DFT results

YMgWO5 (Pbam); r²SCAN; volume of the unit cell (32 atoms): 385.3 Å³
Li2SnTe3 (#44); TM; conventional cell volume: 377.0 Å³; number of atoms in the cell: 12; volume per atom: 31.42 Å³